## Pd3CuO (space group Pm-3m)
PBEsol+DMFT results
γ: 11.070 mJ/(mol K²)

## MgFePd4Ga2 (space group P4/mmm)
DFT (r2SCAN) results
energy above the convex hull: 56 meV per atom
E_coh per atom: 4.10 eV/atom
density of states at the Fermi energy: 0.47 per eV per atom
unrenormalised electronic heat capacity coefficient: 8.80 mJ/(mol K²)
calculated density: 9.22 g/cm3

## MgAg9Al2 (space group P4/mmm)
DFT (r2SCAN) results
energy above the convex hull: 33 meV per atom
E_coh per atom: 2.95 eV/atom
density of states at the Fermi energy: 0.27 per eV per atom
unrenormalised electronic heat capacity coefficient: 7.6 mJ/(mol K²)
calculated density: 8.57 g/cm3

## ZrTi2Ni2Pd2As4 (space group Pm)
DFT (r2SCAN) results
energy above the convex hull: 22 meV per atom
E_coh per atom: 4.80 eV/atom
density of states at the Fermi energy: 0.19 per eV per atom
unrenormalised electronic heat capacity coefficient: 5.1 mJ/(mol K²)
calculated density: 7.60 g/cm3

## BaSbF5 (space group Pbcm)
DFT (r2SCAN) results
heat capacity Cv at 50 K: 48.3 J/(mol K)
heat capacity Cv at 100 K: 92.4 J/(mol K)
heat capacity Cv at 200 K: 137.9 J/(mol K)
heat capacity Cv at 298 K: 155.4 J/(mol K)
heat capacity Cv at 600 K: 169.4 J/(mol K)
heat capacity Cv at 1000 K: 172.9 J/(mol K)

## YAgSn (space group P-62m)
DFT (r2SCAN) results
energy above the convex hull: 19 meV per atom
E_coh per atom: 4.06 eV/atom
density of states at the Fermi energy: 0.14 per eV per atom
unrenormalised electronic heat capacity coefficient: 0.99 mJ/(mol K²)
calculated density: 7.40 g/cm3
formation energy with SOC: -0.650 eV/atom

## MgGa2Te2Se2 (space group P1)
r²SCAN+rVV10 results
heat capacity Cv at 50 K: 65.1 J/(mol K)
heat capacity Cv at 100 K: 116.9 J/(mol K)
heat capacity Cv at 200 K: 154.7 J/(mol K)
heat capacity Cv at 298 K: 165.2 J/(mol K)
heat capacity Cv at 600 K: 172.2 J/(mol K)
heat capacity Cv at 1000 K: 173.6 J/(mol K)

## Se2O5 (space group P21/c)
r²SCAN+rVV10 results
heat capacity Cv at 50 K: 34.3 J/(mol K)
heat capacity Cv at 100 K: 66.5 J/(mol K)
heat capacity Cv at 200 K: 107.1 J/(mol K)
heat capacity Cv at 298 K: 129.5 J/(mol K)
heat capacity Cv at 600 K: 158.2 J/(mol K)
heat capacity Cv at 1000 K: 168.0 J/(mol K)

## Ca8Ag2Bi (space group C2/m)
DFT (r2SCAN) results
energy above the convex hull: 105 meV per atom
E_coh per atom: 2.52 eV/atom
density of states at the Fermi energy: 0.60 per eV per atom
unrenormalised electronic heat capacity coefficient: 15.6 mJ/(mol K²)
calculated density: 3.33 g/cm3
formation energy with SOC: -0.271 eV/atom

## Ba3Sn2S7 (space group P21/c)
r²SCAN+rVV10 results
vibrational entropy S_vib at T = 50 K: 72 J/(mol K)
vibrational entropy S_vib at T = 100 K: 178 J/(mol K)
vibrational entropy S_vib at T = 200 K: 335 J/(mol K)
vibrational entropy S_vib at T = 298 K: 443 J/(mol K)
vibrational entropy S_vib at T = 600 K: 643 J/(mol K)
vibrational entropy S_vib at T = 1000 K: 794 J/(mol K)

## La7In3 (space group Immm)
DFT (r2SCAN) results
energy above the convex hull: 9 meV per atom
E_coh per atom: 3.92 eV/atom
density of states at the Fermi energy: 0.99 per eV per atom
unrenormalised electronic heat capacity coefficient: 23.3 mJ/(mol K²)
calculated density: 6.70 g/cm3

## amorphous antimony-tellurium (37 at.% Sb and 63 at.% Te)
r²SCAN+rVV10 results
remark: a learned potential made the glass
vibrational entropy at 300 K: 6.12 k_B per atom
zero-point energy: 16.5 meV per atom